Formula, Symmetry, Method, Real part of the dielectric function at 633 nm, ε″(633 nm)
NiPtZn3Sn2, P63/mmc, r2SCAN, 0.23, 19
MgZr₂Ga₂, P4/mbm, r2SCAN, -2.8, 23
Y₂Cu₄InGa₃, P-4m2, r2SCAN, -7.4, 8.3
Ca₃In, P6₃/mmc, r2SCAN, -10, 9.6